DFT results

an In₀.₂₅Ga₀.₇₅As₀.₃₇₅P₀.₆₂₅/AlₓGa₁₋ₓAs (x = 0.125) heterostructure, strained to GaAs (001) was studied in HSE06 + SOC, where its barrier height for electrons going from the first layer to the second layer equals -0.041 eV, its barrier height for holes going from the first layer to the second layer equals -0.155 eV, its calculated bandgap of the first layer equals 1.634 eV and its calculated bandgap of the second layer equals 1.439 eV.

InNaSe₂ (R-3m) was studied in r2SCAN + SOC, where its Seebeck coefficient S of the undoped material at 900 K equals -428 μV/K.